Calculated properties

1. TiI4O12 [P-1]: r2SCAN meta-GGA Bader volume averaged over Ti sites 6.9 Å³, Bader volume averaged over I sites 16.6 Å³, Bader volume averaged over O sites 15.6 Å³
2. orthorhombic SiSe2(100) on a hexagonal MoS2(0001) substrate: r2SCAN+rVV10 with HSE06 band edges valence band offset ΔEv (positive if lower in MoS2) -0.579 eV, conduction band offset ΔEc (positive if lower in MoS2) 0.631 eV